Calculated properties

YFeF6 [Fm-3m] was studied in HSE06, where its conventional cell volume (32 atoms) equals 553.6 Å³.

Y5Si3 [P63/mcm, No. 193] was studied in r²SCAN, where its conventional cell volume equals 396.2 Å³ and its number of atoms in the cell equals 16.

Cd2Zn6SeS5Te2 [Cmm2, No. 35] was studied in PBE+D3(BJ), where its conventional cell volume (32 atoms) equals 752.1 Å³.

Within r2SCAN+rVV10, BaPdAgSb2 [I-4m2, No. 119] is found to have a conventional cell volume of 255.9 Å³ and a number of formula units Z of 2.

Within r2SCAN+rVV10, RbPbInTe3 [Cmcm] is found to have a conventional cell volume (Z = 4) of 900.2 Å³ and a volume per atom of 37.51 Å³.

GeSeS [Pmmn, No. 59] was studied in r2SCAN+rVV10, where its conventional cell volume (Z = 2) equals 143.2 Å³.

rock-salt TiC [Fm-3m] was studied in rSCAN, where its conventional cell volume equals 80.75 Å³, its number of atoms in the cell equals 8 and its volume per atom equals 10.09 Å³.

Sr3CaLi2 [P4/mmm] was studied in r2SCAN+D4, where its conventional cell volume (6 atoms) equals 253.8 Å³.

La4GaTe3 [P2/c] was studied in r2SCAN+rVV10, where its conventional cell volume equals 534.7 Å³ and its number of atoms in the cell equals 16.

Within r²SCAN, NiRhIr [I4mm] is found to have a conventional cell volume of 77.22 Å³ and a number of atoms in the cell of 6.

Within SevenNet-0+D3(BJ) (machine-learned potential), Tl2O2ClBr [Pmm2, No. 25] is found to have a conventional cell volume (6 atoms) of 140.4 Å³ and a volume per atom of 23.39 Å³.

NaInSiF6 [P312] was studied in r²SCAN, where its conventional cell volume (9 atoms) equals 145.3 Å³ and its volume per atom equals 16.14 Å³.

Within r2SCAN+rVV10, Rb2LaScS4 [P2/m, No. 10] is found to have a conventional cell volume of 217.9 Å³ and a number of formula units Z of 1.

Within SG4, TiSi [Cmmm, No. 65] is found to have a conventional cell volume of 56.37 Å³ and a number of atoms in the cell of 4.

Within rev-vdW-DF2, WTiS3Se [P3m1] is found to have a conventional cell volume of 113.7 Å³ and a number of atoms in the cell of 6.

LaAuGe [P-6m2, No. 187] was studied in PET-MAD-S 1.6 (machine-learned potential), where its conventional cell volume (Z = 1) equals 71.55 Å³.

Within r²SCAN, BaMg11Au [C2/m, No. 12] is found to have a conventional cell volume of 627.9 Å³ and a number of formula units Z of 2.

Within r²SCAN, K2Ca6Si4O15 [P2/c, No. 13] is found to have a conventional cell volume of 702.0 Å³ and a number of atoms in the cell of 54.

Within r2SCAN+rVV10, Na3SbSe3 [P213, No. 198] is found to have a conventional cell volume of 710.6 Å³ and a number of atoms in the cell of 28.

β-Sn [I41/amd, No. 141] was studied in LDA, where its conventional cell volume (4 atoms) equals 104.1 Å³ and its volume per atom equals 26.03 Å³.

RuPd2Al3 [P4/mmm] was studied in MACE-MPA-0 (machine-learned potential), where its conventional cell volume (Z = 1) equals 84.64 Å³.

Within r2SCAN+rVV10, at 300 K with vibrations, AgAuTe4 [P2/c, No. 13] is found to have a conventional cell volume (Z = 2) of 344.6 Å³.

ordered CdSe0.75Te0.25 [Cmmm, No. 65] was studied in r2SCAN+SOC, where its conventional cell volume (16 atoms) equals 388.5 Å³ and its volume per atom equals 24.28 Å³.

Within PBE, Sn3Si [P-4m2, No. 115] is found to have a conventional cell volume of 128.6 Å³ and a number of formula units Z of 1.